Simulation summary

We ran r2SCAN+rVV10 on Ca(H2PO4)2·H2O (010) (P-1) (H termination above a half-occupied layer of O, H, O, H and O, from the bulk band edges) and found that its E_vac − E_CBM is 1.62 eV.